DFT results

* amorphous Zr49Hf28Ta23 oxide: r2SCAN+rVV10 (remark: a learned potential made the glass) specific heat capacity in the harmonic approximation at 100 K 0.137 J g⁻¹ K⁻¹, specific heat capacity in the harmonic approximation at 150 K 0.210 J g⁻¹ K⁻¹, specific heat capacity in the harmonic approximation at 200 K 0.268 J g⁻¹ K⁻¹, specific heat capacity in the harmonic approximation at 250 K 0.311 J g⁻¹ K⁻¹, specific heat capacity in the harmonic approximation at 300 K 0.343 J g⁻¹ K⁻¹, specific heat capacity in the harmonic approximation at 400 K 0.383 J g⁻¹ K⁻¹